At the r²SCAN+SOC level, AgLaS$_3$Sr in C2/m shows a valence spin splitting of 0.00 meV, a valence spin splitting coefficient α of 0.00 eV Å, a conduction spin splitting of 0.00 meV and a conduction spin splitting coefficient α of 0.00 eV Å.

At the r²SCAN+SOC level, orthorhombic zinc metasilicate pyroxene shows a valence spin splitting of 0.00 meV, a valence spin splitting coefficient α of 0.00 eV Å, a conduction spin splitting of 0.00 meV and a conduction spin splitting coefficient α of 0.00 eV Å.

At the r²SCAN+SOC level, C$_{13}$H$_{15}$NO$_6$ in P$\bar{1}$ shows a valence spin splitting of 0.00 meV, a valence spin splitting coefficient α of 0.00 eV Å, a conduction spin splitting of 0.00 meV and a conduction spin splitting coefficient α of 0.00 eV Å.

At the r²SCAN+SOC level, KAgThS3 in Cmcm shows a valence spin splitting of 0.00 meV, a valence spin splitting coefficient α of 0.00 eV Å, a conduction spin splitting of 0.00 meV and a conduction spin splitting coefficient α of 0.00 eV Å.

At the r²SCAN+SOC level, Al$_2$Se$_5$ in C2/m shows a valence spin splitting of 0.00 meV, a valence spin splitting coefficient α of 0.00 eV Å, a conduction spin splitting of 0.00 meV and a conduction spin splitting coefficient α of 0.00 eV Å.

According to r²SCAN+SOC, C$_{15}$H$_{23}$NO$_5$ in P1 has a valence spin splitting of 0.00 meV and a conduction spin splitting of 0.00 meV.

At the r²SCAN+SOC level, trigonal AsNaO6Te in P-31c shows a valence spin splitting of 0.00 meV, a valence spin splitting coefficient α of 0.00 eV Å, a conduction spin splitting of 0.00 meV and a conduction spin splitting coefficient α of 0.00 eV Å.

According to r²SCAN+SOC, C$_8$H$_{12}$O$_2$ in P2$_1$/c has a valence spin splitting of 0.00 meV, a valence spin splitting coefficient α of 0.00 eV Å, a conduction spin splitting of 0.00 meV and a conduction spin splitting coefficient α of 0.00 eV Å.

At the r²SCAN+SOC level, ordered K$_{0.8}$Na$_{0.2}$Cl in R$\bar{3}$m shows a valence spin splitting of 0.00 meV, a valence spin splitting coefficient α of 0.00 eV Å, a conduction spin splitting of 0.00 meV and a conduction spin splitting coefficient α of 0.00 eV Å.

At the r²SCAN+SOC level, C17H16Cl2N2 in P-1 shows a valence spin splitting of 0.00 meV, a valence spin splitting coefficient α of 0.00 eV Å, a conduction spin splitting of 0.00 meV and a conduction spin splitting coefficient α of 0.00 eV Å.

According to r²SCAN+SOC, Na3AlO3 in P21/c has a valence spin splitting of 0.00 meV, a valence spin splitting coefficient α of 0.00 eV Å, a conduction spin splitting of 0.00 meV and a conduction spin splitting coefficient α of 0.00 eV Å.

At the r²SCAN+SOC level, C$_{16}$H$_{28}$Cl$_2$N$_4$NiO$_8$ in P$\bar{1}$ shows a valence spin splitting of 0.00 meV, a valence spin splitting coefficient α of 0.00 eV Å, a conduction spin splitting of 0.00 meV and a conduction spin splitting coefficient α of 0.00 eV Å.

At the r²SCAN+SOC level, calcium nitride bromide (Ca$_2$NBr) in R$\bar{3}$m shows a valence spin splitting of 0.00 meV, a valence spin splitting coefficient α of 0.00 eV Å, a conduction spin splitting of 0.00 meV and a conduction spin splitting coefficient α of 0.00 eV Å.

At the r²SCAN+SOC level, Cl$_4$CsRbSn in I4mm shows a valence spin splitting of 0.00 meV, a valence spin splitting coefficient α of 0.22 eV Å, a conduction spin splitting of 18 meV and a conduction spin splitting coefficient α of 0.55 eV Å.

At the r²SCAN+SOC level, Cl$_6$NaThTl in P$\bar{3}$1c shows a valence spin splitting of 0.00 meV, a valence spin splitting coefficient α of 0.00 eV Å, a conduction spin splitting of 0.00 meV and a conduction spin splitting coefficient α of 0.00 eV Å.

According to r²SCAN+SOC, AsO$_3$Sr in P1 has a valence spin splitting of 6 meV, a conduction spin splitting of 0.00 meV and a conduction spin splitting coefficient α of 0.06 eV Å.

At the r²SCAN+SOC level, Ba$_9$Ca$_3$Mo$_4$N$_{16}$ in P2$_1$ shows a valence spin splitting of 0.00 meV and a conduction spin splitting of 0.00 meV.

According to r²SCAN+SOC, barium magnesium diphosphate (BaMgP$_2$O$_7$) in P2$_1$/c has a valence spin splitting of 0.00 meV, a valence spin splitting coefficient α of 0.00 eV Å, a conduction spin splitting of 0.00 meV and a conduction spin splitting coefficient α of 0.00 eV Å.

At the r²SCAN+SOC level, Ca$_2$Sb in I4/mmm shows a valence spin splitting of 0.00 meV, a valence spin splitting coefficient α of 0.00 eV Å, a conduction spin splitting of 0.00 meV and a conduction spin splitting coefficient α of 0.00 eV Å.

According to r²SCAN+SOC, SrReO4F in C2/m has a valence spin splitting of 0.00 meV, a valence spin splitting coefficient α of 0.00 eV Å, a conduction spin splitting of 0.00 meV and a conduction spin splitting coefficient α of 0.00 eV Å.

According to r²SCAN+SOC, C$_{15}$H$_{13}$N$_3$O$_3$ in P$\bar{1}$ has a valence spin splitting of 0.00 meV, a valence spin splitting coefficient α of 0.00 eV Å, a conduction spin splitting of 0.00 meV and a conduction spin splitting coefficient α of 0.00 eV Å.

According to r²SCAN+SOC, NaNbRb$_2$Se$_4$ in Fddd has a valence spin splitting of 0.00 meV, a valence spin splitting coefficient α of 0.00 eV Å, a conduction spin splitting of 0.00 meV and a conduction spin splitting coefficient α of 0.00 eV Å.

According to r²SCAN+SOC, Br$_6$IrK$_2$Tl in R$\bar{3}$ has a valence spin splitting of 0.00 meV, a valence spin splitting coefficient α of 0.00 eV Å, a conduction spin splitting of 0.00 meV and a conduction spin splitting coefficient α of 0.00 eV Å.

At the r²SCAN+SOC level, F$_7$K$_3$N$_2$O$_6$Sb$_2$ in C2/m shows a valence spin splitting of 0.00 meV, a valence spin splitting coefficient α of 0.00 eV Å, a conduction spin splitting of 0.00 meV and a conduction spin splitting coefficient α of 0.00 eV Å.